Calculations on Ca₂K₂AsP in P4mm with HSE06 yield a conventional cell volume of 195.2 Å³, a number of formula units Z of 1 and a volume per atom of 32.53 Å³.
With r2SCAN+rVV10, we obtain for LuSbTe3 in R-3m a conventional cell volume (hexagonal axes) of 990.6 Å³, a number of atoms in the cell of 30 and a volume per atom of 33.02 Å³.
With MACE-MPA-0 (machine-learned potential), we obtain for IrScCaSrO₆ in F-43m a conventional cell volume (Z = 4) of 517.8 Å³.
With r2SCAN, we obtain for NiCuO₂ in Pmmm a conventional cell volume of 122.0 Å³, a number of atoms in the cell of 12 and a volume per atom of 10.16 Å³.
With r2SCAN+rVV10, we obtain for Hg₂MgTe₂S in Cmc2₁ a conventional cell volume (Z = 4) of 731.0 Å³ and a volume per atom of 30.46 Å³.
Calculations on NbTiO₄ in Cmmm with PBEsol yield a conventional cell volume (Z = 2) of 132.1 Å³.
With r2SCAN+rVV10, we obtain for Na3As in Fm-3m a conventional cell volume of 349.6 Å³ and a number of atoms in the cell of 16.
With vdW-DF-C09, we obtain for AlCu₂Ag in Pmmn a conventional cell volume of 108.5 Å³ and a number of formula units Z of 2.
Calculations on Au₂CoMg₃ in P4/mmm with SevenNet-l3i5 (machine-learned potential) (remark: doubtful: it relaxed to a cell whose proportions differ from the given one's by over 8%) yield a conventional cell volume of 101.5 Å³ and a number of atoms in the cell of 6.
Calculations on D022-Ni₃Ti with PBEsol yield a conventional cell volume (Z = 2) of 90.77 Å³.
With Stillinger-Weber (force field), we obtain for Cd3HgS3Se in R3m a conventional cell volume (hexagonal axes, 24 atoms) of 614.5 Å³ and a volume per atom of 25.61 Å³.
With r2SCAN, we obtain for RhLaGeSi in P2₁/m a conventional cell volume of 158.4 Å³ and a number of formula units Z of 2.
With r2SCAN, we obtain for WIrAg₂O₆ in Cmcm a conventional cell volume (40 atoms) of 497.6 Å³.
Calculations on Al₃Co₃TaTi in Pmm2 with EAM (force field) (remark: doubtful: it relaxed to a cell whose proportions differ from the given one's by over 8%) yield a conventional cell volume (Z = 1) of 116.2 Å³.
With PBEsol, we obtain for TiSnPb₂O₆ in Pmm2 a conventional cell volume of 131.5 Å³ and a number of atoms in the cell of 10.
With MACE-MPA-0 (machine-learned potential), we obtain for TiAl2Cu2 in R-3m a conventional cell volume (hexagonal axes) of 214.0 Å³ and a number of atoms in the cell of 15.
With PBEsol, we obtain for TiLiNaF₆ in P312 a conventional cell volume of 104.1 Å³, a number of formula units Z of 1 and a volume per atom of 11.56 Å³.
With r2SCAN, we obtain for RhRb₅SO₂ in P4/mmm a conventional cell volume (Z = 1) of 284.1 Å³ and a volume per atom of 31.57 Å³.
With rev-vdW-DF2, we obtain for NH₃Br in Cm a conventional cell volume of 356.2 Å³ and a number of atoms in the cell of 20.
With PET-MAD-S 1.6 (machine-learned potential), we obtain for V₂TiC₃ in Immm a conventional cell volume (Z = 2) of 111.7 Å³ and a volume per atom of 9.312 Å³.
Calculations on MnAs in P63/mmc with r2SCAN+U yield a conventional cell volume of 75.28 Å³, a number of formula units Z of 2 and a volume per atom of 18.82 Å³.
Calculations on α-Ti in P6₃/mmc with HSE12s+SOC yield a conventional cell volume (2 atoms) of 34.35 Å³.
Calculations on Ga₂Y in P6/mmm with PBE+rVV10L yield a conventional cell volume (Z = 1) of 62.51 Å³ and a volume per atom of 20.84 Å³.
Calculations on AgCuN₂C₂O₂ in P-1 with rev-vdW-DF2 (remark: doubtful) yield a conventional cell volume of 116.9 Å³, a number of formula units Z of 1 and a volume per atom of 14.61 Å³.
Calculations on ZrPbO₃ in Ima2 with PBEsol yield a conventional cell volume of 304.8 Å³, a number of formula units Z of 4 and a volume per atom of 15.24 Å³.
Calculations on CsCl-type AlRu with PBE yield a conventional cell volume (2 atoms) of 27.10 Å³.
With PBEsol, we obtain for Sc4MgCdS8 in F-43m a conventional cell volume of 1200 Å³ and a number of atoms in the cell of 56.
Calculations on Zn₅S₃Te₂ in C2 with PET-OMat-S (machine-learned potential) yield a conventional cell volume of 471.7 Å³, a number of formula units Z of 2 and a volume per atom of 23.59 Å³.
With r2SCAN+D4, we obtain for Nb₂Sb₃S₄ in P-1 a conventional cell volume (Z = 4) of 858.6 Å³.
With r2SCAN, we obtain for Al₂Cu₄Ba in I4/mcm a conventional cell volume of 481.9 Å³ and a number of atoms in the cell of 28.
With PBE, we obtain for CdHg₃Co₂ in Cmmm a conventional cell volume of 244.4 Å³, a number of formula units Z of 2 and a volume per atom of 20.37 Å³.
With HSE06, we obtain for In₂SiS in I-42d a conventional cell volume of 434.9 Å³ and a number of atoms in the cell of 16.